Crystal & Space group & Theory & Remark & Result \\
\hline
Mg2CdZn2Te5 & I-4m2 & DFT-r2SCAN & signs depend on the cell's orientation & SHG coefficient d$_{31}$ -31.7 pm/V \\
Ba$_3$SrCa$_2$Mo$_2$O$_{12}$ & P$\bar{4}$m2 & DFT-r2SCAN & signs depend on the cell's orientation & SHG coefficient d$_{31}$ 0.26 pm/V \\
CuZn$_3$InS$_5$ & P1 & DFT-r2SCAN & signs depend on the cell's orientation & SHG coefficient d$_{12}$ -0.69 pm/V; SHG coefficient d$_{22}$ -0.58 pm/V; SHG coefficient d$_{14}$ 0.14 pm/V; SHG coefficient d$_{23}$ 0.00 pm/V \\
Ca$_4$O(PO$_4$)$_2$ & P2$_1$ & DFT-r2SCAN & signs depend on the cell's orientation & SHG coefficient d$_{14}$ -0.08 pm/V; SHG coefficient d$_{16}$ -0.08 pm/V; SHG coefficient d$_{22}$ 0.04 pm/V; SHG coefficient d$_{23}$ -0.03 pm/V \\
tetragonal AgInS$_2$ & - & DFT-r2SCAN & signs depend on the cell's orientation & SHG coefficient d$_{14}$ 13.8 pm/V \\
CaLaMgTaO$_6$ & Pc & DFT-r2SCAN & signs depend on the cell's orientation & SHG coefficient d$_{32}$ 2.32 pm/V; SHG coefficient d$_{31}$ -1.83 pm/V; SHG coefficient d$_{33}$ 0.79 pm/V; SHG coefficient d$_{12}$ -0.69 pm/V; SHG coefficient d$_{11}$ 0.68 pm/V; SHG coefficient d$_{13}$ -0.58 pm/V \\
AsS$_5$F & P1 & DFT-r2SCAN & signs depend on the cell's orientation & SHG coefficient d$_{33}$ 2.68 pm/V; SHG coefficient d$_{23}$ 2.42 pm/V; SHG coefficient d$_{12}$ 1.48 pm/V; SHG coefficient d$_{16}$ 1.31 pm/V \\
CaZn2Si2O7·H2O & Aea2 & DFT-r2SCAN & signs depend on the cell's orientation & SHG coefficient d$_{31}$ 0.43 pm/V; SHG coefficient d$_{32}$ -0.28 pm/V; SHG coefficient d$_{33}$ -0.16 pm/V \\
LiBF$_4$ & P3$_1$21 & DFT-r2SCAN & signs depend on the cell's orientation & SHG coefficient d$_{11}$ 0.07 pm/V \\
Ba$_2$Sc$_2$O$_5$ & Ima2 & DFT-r2SCAN & signs depend on the cell's orientation & SHG coefficient d$_{33}$ 3.05 pm/V; SHG coefficient d$_{31}$ -2.17 pm/V; SHG coefficient d$_{32}$ -1.89 pm/V \\
TeS & P1 & DFT-r2SCAN & signs depend on the cell's orientation & SHG coefficient d$_{23}$ -12.7 pm/V; SHG coefficient d$_{32}$ 12.7 pm/V; SHG coefficient d$_{31}$ -9.57 pm/V; SHG coefficient d$_{33}$ -3.31 pm/V \\
Na5WO4N & Cmc21 & DFT-r2SCAN & signs depend on the cell's orientation & SHG coefficient d$_{33}$ 1.65 pm/V; SHG coefficient d$_{32}$ -1.39 pm/V; SHG coefficient d$_{31}$ -0.32 pm/V \\
Cu$_6$TaVS$_8$ & P$\bar{4}$m2 & DFT-r2SCAN & signs depend on the cell's orientation & SHG coefficient d$_{31}$ -5.09 pm/V \\
K$_3$SbS$_4$ & I$\bar{4}$3m & DFT-r2SCAN & signs depend on the cell's orientation & SHG coefficient d$_{14}$ 12.4 pm/V \\
Ag$_3$CrO$_4$F & P$\bar{4}$3m & DFT-r2SCAN & signs depend on the cell's orientation & SHG coefficient d$_{14}$ 13.1 pm/V \\
LaBi$_5$O$_9$ & Cm & DFT-r2SCAN & signs depend on the cell's orientation & SHG coefficient d$_{12}$ 11.5 pm/V; SHG coefficient d$_{11}$ 11.5 pm/V; SHG coefficient d$_{13}$ 11.2 pm/V; SHG coefficient d$_{33}$ 5.26 pm/V; SHG coefficient d$_{31}$ -2.37 pm/V; SHG coefficient d$_{32}$ 1.41 pm/V \\
Ba$_4$Sb$_2$O & I4mm & DFT-r2SCAN & signs depend on the cell's orientation & SHG coefficient d$_{33}$ 39.9 pm/V; SHG coefficient d$_{31}$ -16.5 pm/V \\
SrLaMgTaO$_6$ & Pc & DFT-r2SCAN & signs depend on the cell's orientation & SHG coefficient d$_{32}$ 2.60 pm/V; SHG coefficient d$_{31}$ -2.17 pm/V; SHG coefficient d$_{11}$ 1.53 pm/V; SHG coefficient d$_{13}$ -1.05 pm/V; SHG coefficient d$_{12}$ -0.81 pm/V; SHG coefficient d$_{33}$ 0.20 pm/V \\
huntite-type TbAl$_3$(BO$_3$)$_4$ & - & DFT-r2SCAN & signs depend on the cell's orientation & SHG coefficient d$_{11}$ 1.85 pm/V \\
In3AlAs4 & P-43m & DFT-r2SCAN & signs depend on the cell's orientation & SHG coefficient d$_{14}$ 100 pm/V \\
Pb$_3$ZrTi$_2$O$_9$ & Cm & DFT-r2SCAN & signs depend on the cell's orientation & SHG coefficient d$_{33}$ -12.6 pm/V; SHG coefficient d$_{12}$ 11.8 pm/V; SHG coefficient d$_{11}$ 11.1 pm/V; SHG coefficient d$_{31}$ 8.85 pm/V; SHG coefficient d$_{32}$ -8.23 pm/V; SHG coefficient d$_{13}$ 1.88 pm/V \\
Ag$_2$AlAsSe$_4$ & I$\bar{4}$ & DFT-r2SCAN & signs depend on the cell's orientation & SHG coefficient d$_{14}$ 51.3 pm/V; SHG coefficient d$_{31}$ 20.9 pm/V \\
TaSeO5 & P1 & DFT-r2SCAN & signs depend on the cell's orientation & SHG coefficient d$_{23}$ -0.90 pm/V; SHG coefficient d$_{32}$ -0.48 pm/V; SHG coefficient d$_{14}$ -0.26 pm/V; SHG coefficient d$_{33}$ 0.12 pm/V \\
4H-ZnS & P63mc & DFT-r2SCAN & signs depend on the cell's orientation & SHG coefficient d$_{33}$ 11.4 pm/V; SHG coefficient d$_{31}$ -4.97 pm/V \\